Compound; Symmetry; Theory; Result
FrCmTe2; P63/mmc; r2SCAN+rVV10; separation of the two highest valence bands in the VBM spin channel 0.00 eV
rhombohedral cobalt zirconium hexafluoride; -; r2SCAN+U; separation of the two highest valence bands in the VBM spin channel 0.00 eV
rhombohedral GdRbSTe; R3m; r2SCAN+rVV10; separation of the two highest valence bands in the VBM spin channel 0.00 eV
hexagonal AlMnS₇Y₃; P6₃; DFT-r2SCAN; separation of the two highest valence bands in the VBM spin channel 0.00 eV
FeIn2SbO7; Imma; r2SCAN+U; separation of the two highest valence bands in the VBM spin channel 0.34 eV
orthorhombic lanthanum gadolinium oxide; Pnma; DFT-r2SCAN; separation of the two highest valence bands in the VBM spin channel 0.00 eV
Cs2NaCeCl6; Fm-3m; r2SCAN+U; "separation of the two highest valence bands in the VBM spin channel 2.25 eV; energy spacing ΔE between the α- and β-spin valence-band tops 2.26 eV"
Cs2NiRh2Se4; Fmmm; r2SCAN+rVV10; separation of the two highest valence bands in the VBM spin channel 0.00 eV